First-principles data

Formula, Space group, Method, Film's extinction coefficient k at 193 nm, Film's refractive index n at 193 nm
Ga₂Mg₄Sr, Cmmm, "r2SCAN, with independent particles", 1.52, 0.48
HfLuCN, P4/mmm, "r2SCAN, with independent particles", 1.41, 2.16